{"compound": "Nb3GeB", "space_group": "#63", "method": "r2SCAN meta-GGA", "D(E_F) [per eV per atom]": 0.31}
{"compound": "Mn2FeSi", "space_group": "Pmmm", "method": "r2SCAN meta-GGA", "D(E_F) [per eV per atom]": 0.47}
{"compound": "La2Co", "space_group": "#166", "method": "r2SCAN meta-GGA", "D(E_F) [per eV per atom]": 1.08}
{"compound": "BaRuRhGe2", "space_group": "#119", "method": "r2SCAN meta-GGA", "D(E_F) [per eV per atom]": 0.37}
{"compound": "Ba2Ag3ZnIn4", "space_group": "#115", "method": "r2SCAN meta-GGA", "D(E_F) [per eV per atom]": 0.57}
{"compound": "NiPdPtAl", "space_group": "#119", "method": "r2SCAN meta-GGA", "D(E_F) [per eV per atom]": 0.54}
{"compound": "Sc4SnSe3", "space_group": "#139", "method": "r2SCAN meta-GGA", "D(E_F) [per eV per atom]": 0.44}
{"compound": "MoCrMn4", "space_group": "#216", "method": "r2SCAN meta-GGA", "D(E_F) [per eV per atom]": 0.70}